DFT results

AuNi₅ in #123 / MS0 / unit-cell volume: 69.38 Å³ / number of atoms in the cell: 6
Al₂Ga₄N₅Sb in #156 / DFT (PBE) / unit cell volume: 170.2 Å³ / number of atoms in the cell: 12